Within r²SCAN+rVV10, Sn4SiTe6 [Cc] is found to have an average Bader volume of Sn of 30.4 Å³, an average Bader volume of Si of 15.7 Å³ and an average Bader volume of Te of 42.9 Å³.